First-principles data

| Crystal | Symmetry | System | Method | Result |
|---|---|---|---|---|
| ordered Ta0.5Nb0.5O2 | Pmn2_1 | at 10 GPa | DFT (r2SCAN) | volume 11.4 Å^3/atom |
| AuAlS2 | Cmme | - | r2SCAN+rVV10 | E_hull 134 meV per atom; E_coh 4.14 eV/atom; volumetric mass density 5.30 g cm⁻³; spin-orbit-corrected formation energy per atom -0.702 eV/atom |